First-principles data

When Sb3 Se4 (C2/m, #12) is calculated with r2SCAN+rVV10, the plasma frequency along a is 3.17 eV, the plasma frequency along b is 2.01 eV, the plasma frequency along c is 1.28 eV and the highest plasma frequency of any direction is 3.19 eV. We ran r2SCAN on ScPo (P63/mmc) and found that its plasma frequency along a is 1.99 eV, its plasma frequency along b is 1.99 eV and its plasma frequency along c is 3.93 eV.